{"formula": "Co5 Pd3", "sg": "Pm", "xc": "PBEsol", "unit cell volume [Å³]": 97.20, "number of formula units Z": 1, "volume per atom [Å³]": 12.15}
{"formula": "Cl3 I1 Th1", "sg": "I212121", "xc": "r2SCAN+rVV10", "unit cell volume (Z = 4) [Å³]": 647.0, "volume per atom [Å³]": 32.35}
{"formula": "ordered Ge0.5Si0.5HfSb", "sg": "P-4m2", "xc": "HSE06", "unit cell volume [Å³]": 121.1, "number of atoms in the cell": 6}
{"formula": "Hg2 O4 W1", "sg": "C2/c", "xc": "HSE06", "unit cell volume [Å³]": 470.1, "number of formula units Z": 4}